Computed values

Task: estimate the LDA result for KTlHfF6 [P312].
Answer: hole mass (harmonic mean over directions) 4.287 m_e